{"compound": "2H-ScCuO2", "space_group": "P6_3/mmc", "system": "-3% [1-100] uniaxial strain, lateral dimensions fixed", "experiment": "unstrained ScCuO2 (phase not stated): band gap 3.5 eV", "method": "HSE12", "theoretical VBM–CBM gap [eV]": 4.0}